Computed values

Calculations on Cr3GeC (Cmcm) with r2SCAN meta-GGA yield a magnetic moment of 0.00 μB/atom.